1. Ti₃NiRh₂GaAl₂ (#38): r2SCAN mean Bader charge on titanium atoms 1.41 e, mean Bader charge on nickel atoms -2.33 e, mean Bader charge on rhodium atoms -2.28 e, mean Bader charge on gallium atoms -0.21 e, mean Bader charge on aluminum atoms 1.43 e
2. Cu₂Ag₂Au₅ (#12): r2SCAN ratio of absorption cross-section to particle volume for a small sphere suspended in water at wavelengths of 400 to 700 nm 31 μm²/μm³, ratio of absorption cross-section to particle volume for a small sphere suspended in water at wavelengths of 700 to 1350 nm 1.7 μm²/μm³
3. Pd2Au2In3 (Cmmm): r2SCAN mean atoms-in-molecules (AIM) basin volume for Pd 18.6 Å^3, mean atoms-in-molecules (AIM) basin volume for Au 21.9 Å^3, mean atoms-in-molecules (AIM) basin volume for In 16.3 Å^3
4. Sc2V4Al3C3 (C2/c): r2SCAN N(EF) 0.61 per eV per atom
5. RbFeAs₂O₇ (#2): r2SCAN+U shifted to the HSE06 gap direct absorption onset at α = 1 μm⁻¹ 4.25 eV, calculated E_onset − Eg 0.03 eV, direct absorption onset at α = 10 μm⁻¹ 4.41 eV, absorption coefficient at 589 nm from direct transitions 0.00 per μm, theoretical maximum power conversion efficiency of a 0.5 μm thick solar cell from direct absorption 0.0 %
6. Sr₄Hf₃Si(BO₃)₈ (#148): r2SCAN formation energy per atom -3.11 eV per atom
7. MgSiS₃ (#148): PBEsol calculated band gap 1.51 eV
8. ScAu₅Zn₄ (#123): r2SCAN electric field gradient Vzz at Sc -0.86 ×10²¹ V/m², asymmetry parameter η of the Sc EFG tensor 0.00, Sc quadrupolar coupling magnitude 4.56 MHz, highest zero-field quadrupole resonance frequency of the Sc nuclei 0.977 MHz
9. CaRu₂GeP(001) (#107), outermost layer Ca, subsurface Ge: r2SCAN E_vac − EF 2.45 eV
10. ZnGaAlSe₄ (#82): r2SCAN highest longitudinal piezoelectric constant e 0.09 C/m2, highest longitudinal piezoelectric charge constant d 1.2 pC/N, highest piezoelectric d constant for shear deformation 2.6 pC/N, abs(dh) 0.0 pC/N, maximum longitudinal piezoelectric voltage coefficient g33* 14.6 mV m/N, square of the maximum thickness-mode electromechanical coupling factor 0.1 %
11. LaPd₄As₂ (#65): r2SCAN N(EF) 0.42 per eV per atom
12. cubic La₂O₃ (#206): r2SCAN electric field gradient Vzz at O -0.95 ×10²¹ V/m², asymmetry parameter η of the O EFG tensor 0.85, O quadrupolar coupling magnitude 0.590 MHz, highest zero-field quadrupole resonance frequency of the O nuclei 0.160 MHz
13. zircon-type ScAsO4 (I41/amd), Cl on O's site, in the growth that favours it most: r2SCAN with HSE06 band edges defect formation energy at the valence band maximum (q = +1) -0.30 eV, defect formation energy at the valence band maximum (q = 0) 3.44 eV, defect formation energy at the valence band maximum (q = -1) 6.55 eV
14. Mg₂C₃(100) (#12), 9.3 Å film: PBEsol CBM depth below vacuum 3.28 eV
15. MnAu5 (P-62m), +6.75% shear strain between [0001] and [1-100]: MS-PBEl total magnetic moment per atom 0.75 μB/atom
16. Ba₃Sn₂P₄ (#14), vacancy on the Sn sublattice (V_Sn), site 4e at 0.35 0.62 0.41, in the growth that favours it most: r2SCAN+rVV10 with HSE06 band edges (remark: further charges may be stable) defect formation energy with EF halfway between the VBM and CBM 1.56 eV
17. ZrSi₂ (#180): r2SCAN bulk modulus K 136 GPa
18. K3Ba2NpS6 (C2/m): HSE06 calculated min. direct gap 1.75 eV
19. rock-salt AlP (Fm-3m): r2SCAN mean density of states in a window of roughly ±0.2 eV centred on EF 0.287 states/eV per atom, mean carrier speed at the Fermi energy 6.267 10⁵ m/s
20. NpAlGa (#156): PBEsol formation energy per atom -0.04 eV per atom
21. K₂Ag₂PuTe₄ (#12): r2SCAN+rVV10 average electron effective mass 4.40 m0
22. Rb3Lu(AsO4)2 (P-3m1): r2SCAN effective hole mass parallel to the ab plane 4.9 m0, hole effective mass along c 2.7 m0
23. BaCuMg₂Se₄ (#63): r2SCAN elastic stiffness C11 94.3 GPa, elastic stiffness C12 48.2 GPa, elastic stiffness C13 29.3 GPa, elastic stiffness C22 75.7 GPa, elastic stiffness C23 47.1 GPa, elastic stiffness C33 68.7 GPa
24. PrSn₂ (#65): r2SCAN Pr 5d orbital occupancy per atom 2.4, praseodymium 5d band centre (filled states only, Fermi level at zero) -2.04 eV, Sn 5s orbital occupancy per atom 1.4, tin 5s band centre (filled states only, Fermi level at zero) -7.06 eV, Sn 5p orbital occupancy per atom 2.6, tin 5p band centre (filled states only, Fermi level at zero) -2.17 eV